We ran r2SCAN meta-GGA on orthorhombic La2MgIn (Pmmm, No. 47) and found that its absolute value of eQV_zz/h at the magnesium nucleus is 3.53 MHz, its maximum magnesium nuclear quadrupole resonance (NQR) frequency is 1.06 MHz, its In-site V_zz is -10.4 ×10²¹ V/m², its η of the EFG at In is 0.95, its absolute value of eQV_zz/h at the indium nucleus is 194 MHz and its maximum indium nuclear quadrupole resonance (NQR) frequency is 29.9 MHz.
We ran r2SCAN meta-GGA on CoGa2S4 (I-4) and found that its absolute value of eQV_zz/h at the sulfur nucleus is 16.4 MHz and its maximum sulfur nuclear quadrupole resonance (NQR) frequency is 8.66 MHz.
When SrPdGa2Ge (Cmcm) is calculated with r2SCAN meta-GGA, the absolute value of eQV_zz/h at the palladium nucleus is 94.0 MHz, the maximum palladium nuclear quadrupole resonance (NQR) frequency is 28.2 MHz, the Ga-site V_zz is 2.35 ×10²¹ V/m², the η of the EFG at Ga is 0.83, the absolute value of eQV_zz/h at the gallium nucleus is 9.72 MHz and the maximum gallium nuclear quadrupole resonance (NQR) frequency is 5.39 MHz.
When TiSbSe4 (C2/m) is calculated with r2SCAN+rVV10, the absolute value of eQV_zz/h at the antimony nucleus is 52.7 MHz and the maximum antimony nuclear quadrupole resonance (NQR) frequency is 15.4 MHz.